ordered CaSnAs0.5P0.5 (No. 99) / PET-MAD-S 1.6 (machine-learned potential) / minimum optical phonon frequency ω_min at the Γ point (imaginary modes negative): 37.65 cm^-1
PaP (Fm-3m) / r2SCAN / reflectance at 450 nm: 32 % / reflectance at 550 nm: 24 % / reflectance at 633 nm: 29 % / reflectance at 650 nm: 32 %
NiSi(BO3)2 (No. 148) / r2SCAN+U / specific heat capacity at constant volume c_V (T = 298 K): 0.680 kJ/(kg K)
V6Mo5Pt (No. 71) / r2SCAN / elastic constant C11: 369 GPa / elastic constant C12: 148 GPa / elastic constant C13: 210 GPa / elastic constant C22: 436 GPa / elastic constant C23: 145 GPa / elastic constant C33: 374 GPa
GeSiSe3 (C2/m), F on Se's site, site 4i at 0.31 0 0.12, in the growth that favours it most / r2SCAN+rVV10 with HSE06 band edges / E_form (E_F at midgap): 1.03 eV
LiNaMoO4 (No. 82) / BEEF-vdW / electron effective mass m*: 8.00 m_e
Nb2Te2Se (No. 12) / r2SCAN+rVV10 / modulus of elasticity in shear: 45 GPa / Young's modulus (Y): 111 GPa
Ag2Cu3CoSn2 (No. 6), at 6 GPa / r2SCAN / volume per atom: 14.7 A^3/atom
CsSeO2F (No. 11) / r2SCAN+rVV10 / EFG V_zz (Cs): -2.87 ×10²¹ V/m² / EFG asymmetry parameter η at the Cs site: 0.38 / magnitude of the Cs quadrupole coupling constant: 0.238 MHz / highest-frequency Cs NQR line: 0.050 MHz / EFG V_zz (Se): -39.5 ×10²¹ V/m² / EFG asymmetry parameter η at the Se site: 0.85
TiMnIrGe (No. 216) / r2SCAN / average self-force constant of Ti: 216 N/m / average self-force constant of Mn: 184 N/m / average self-force constant of Ir: 249 N/m / average self-force constant of Ge: 171 N/m
BaLu2Se4 (No. 62) / r2SCAN / modulus of elasticity in shear: 33 GPa / Young's modulus (Y): 83 GPa
C4H10BClN2O (No. 2) / r2SCAN+rVV10 / EFG V_zz (B): 1.60 ×10²¹ V/m² / EFG asymmetry parameter η at the B site: 0.82 / magnitude of the B quadrupole coupling constant: 1.57 MHz / highest-frequency B NQR line: 0.867 MHz / EFG V_zz (O): -25.2 ×10²¹ V/m² / EFG asymmetry parameter η at the O site: 0.97